Computed values

Compound	Space group	System	Functional	Remark	Result
monoclinic As2Se3(010)/cubic GaSb(110) interface	-	-	r2SCAN+rVV10	-	interface separation energy 0.358 J/m2; minimum interfacial distance 2.59 angstrom; interface dipole (ID) -0.00215 eV
LiDyP4O12 (lithium dysprosium tetraphosphate)	C2/c, monoclinic	(001) surface plane, top layer a half-occupied layer of O, then O, a half-occupied layer of O and P	r2SCAN	-	change in distance of the outermost O atoms from the slab midplane on relaxation 0.29 angstrom
C12H12Cl4N2Pt	P-1	-	r2SCAN+rVV10	-	conduction-band effective mass at 3° from the a axis 0.85 m_0; electron effective mass at 16° from the b axis 15 m_0; electron effective mass at 11° from c* 36 m_0
S5Th2	Pbcn, orthorhombic	substitutional As on the S site, Wyckoff position 8d at (0.1, 0.4, 0.15)	r2SCAN with HSE06 band edges	further charges may be stable	number of unpaired spins in charge state +3 0.00; number of unpaired spins in charge state 0 1; number of unpaired spins in charge state -1 0.00